{"formula": "La2Ni4SbAs3", "sg": "P-4m2", "xc": "HSE", "computed electronic band gap Eg with SOC included [eV]": 0.00}
{"formula": "Cs2AcPaS4", "sg": "P2/m", "xc": "r2SCAN+rVV10", "computed electronic band gap Eg with SOC included [eV]": 0.00}
{"formula": "Hf2AuZn", "sg": "P4/mmm", "xc": "r²SCAN", "computed electronic band gap Eg with SOC included [eV]": 0.00}
{"formula": "ordered SnSb0.5As0.5", "sg": "R3m", "xc": "HSE", "computed electronic band gap Eg with SOC included [eV]": 0.00}
{"formula": "Y5Pd2Bi", "sg": "I4/mcm", "xc": "r²SCAN", "computed electronic band gap Eg with SOC included [eV]": 0.00}
{"formula": "Pd6Pt3Al", "sg": "P21/m", "xc": "r²SCAN", "computed electronic band gap Eg with SOC included [eV]": 0.00}
{"formula": "FeAuZn", "sg": "P4/nmm", "xc": "r²SCAN", "computed electronic band gap Eg with SOC included [eV]": 0.00}
{"formula": "Bi3MnSe6", "sg": "P2_1/m", "xc": "r2SCAN+rVV10", "computed electronic band gap Eg with SOC included [eV]": 0.00}
{"formula": "Na3Ce2ThTe6", "sg": "C2/m", "xc": "r2SCAN+rVV10", "computed electronic band gap Eg with SOC included [eV]": 0.00}
{"formula": "Lu1.8Bi0.2Sn2O7", "sg": "Fd-3m", "case": "random alloy", "xc": "HSE", "computed electronic band gap Eg with SOC included [eV]": 4.37}
{"formula": "La6BiSb3As2", "sg": "C2/m", "xc": "HSE", "computed electronic band gap Eg with SOC included [eV]": 0.00}
{"formula": "Sr6PdPt", "sg": "R-3", "xc": "r²SCAN", "computed electronic band gap Eg with SOC included [eV]": 0.00}
{"formula": "HfIrPtZn", "sg": "I-4m2", "xc": "r²SCAN", "computed electronic band gap Eg with SOC included [eV]": 0.00}
{"formula": "Hf4ZnC2As", "sg": "P-6m2", "xc": "r²SCAN", "computed electronic band gap Eg with SOC included [eV]": 0.00}
{"formula": "PbMg3Cd8Zn4Te16", "sg": "I-4", "xc": "HSEsol", "computed electronic band gap Eg with SOC included [eV]": 1.09, "density [g cm⁻³]": 5.50, "signed distance to the hull of all other phases (positive above) [meV/atom]": 38}
{"formula": "Ag7Au3Sb", "sg": "P3m1", "xc": "r²SCAN", "computed electronic band gap Eg with SOC included [eV]": 0.00}
{"formula": "NiSbO4", "sg": "I4_1md", "xc": "r2SCAN+U", "computed electronic band gap Eg with SOC included [eV]": 0.00}
{"formula": "HfTiCo2Cu2Al2", "sg": "P-4m2", "xc": "r²SCAN", "computed electronic band gap Eg with SOC included [eV]": 0.00}
{"formula": "MgPtIn", "sg": "F-43m", "xc": "r²SCAN", "computed electronic band gap Eg with SOC included [eV]": 0.00}
{"formula": "BaPuO2", "sg": "R-3m", "xc": "r2SCAN+U", "computed electronic band gap Eg with SOC included [eV]": 0.00}
{"formula": "TiW7Si13N28", "sg": "R3", "xc": "HSE", "computed electronic band gap Eg with SOC included [eV]": 2.33}
{"formula": "Zr(O1−xSx)2 (x = 0.125)", "sg": "P2_1/c", "case": "statistically disordered mixed crystal", "xc": "HSE", "remark": "The cell didn't keep the structure that is given, since its atoms moved up to 1.0 Å from their sites, so its values are those of a distorted form", "computed electronic band gap Eg with SOC included [eV]": 3.57}
{"formula": "BiGaGe6O16", "sg": "Pmmn", "xc": "HSE", "computed electronic band gap Eg with SOC included [eV]": 2.07}
{"formula": "VTe2", "sg": "P63/mmc", "xc": "r2SCAN+rVV10", "computed electronic band gap Eg with SOC included [eV]": 0.00}